DFT results

1. hexagonal NbRuB [P6̄2m, hexagonal]: DFT (r2SCAN) cell volume V 110.1 Å³, number of formula units Z 3
2. rhombohedral CaMgAsI [R3̄m, rhombohedral]: rVV10 cell volume V (hexagonal axes, Z = 6) 713.9 Å³
3. Na8TiSn3O12 [C2]: DFT (PBEsol) cell volume V 569.3 Å³, number of formula units Z 2
4. tetragonal Sr₄Bi₂S [I4/mmm, tetragonal]: DFT (r2SCAN) cell volume V (14 atoms) 532.1 Å³, volume per atom 38.00 Å³
5. trigonal HfZrSnSe₆ [P3m1, trigonal]: DFT (PBE) cell volume V 229.9 Å³, number of formula units Z 1
6. monoclinic TaNbC [P2/m, monoclinic]: DFT (PBE) cell volume V (12 atoms) 168.8 Å³
7. monoclinic Pb₂ZnS₂Se [Cm, monoclinic]: DFT (PBE) (remark: doubtful: the cell's symmetry or starting geometry may have kept it from a lower structure) cell volume V (12 atoms) 300.4 Å³
8. hexagonal ordered Hf₀.₂₅Zr₀.₇₅ [P6₃/mmc, hexagonal]: PET-MAD-S 1.6 (machine-learned potential) cell volume V (8 atoms) 186.9 Å³, volume per atom 23.36 Å³
9. cubic Sr₂HfZrO₆ [Fm3̄m, cubic]: DFT (PBEsol) cell volume V 557.4 Å³, number of formula units Z 4
10. orthorhombic Ba₃HfTi₂O₉ [Cmmm, orthorhombic]: DFT (PBEsol) cell volume V (30 atoms) 393.9 Å³
11. rhombohedral TiNi [R3m, rhombohedral]: DFT (r2SCAN) cell volume V (hexagonal axes, 24 atoms) 323.0 Å³
12. CsCl-type LiAg [Pm3̄m, cubic]: PET-OMAD-S (machine-learned potential) cell volume V (2 atoms) 30.00 Å³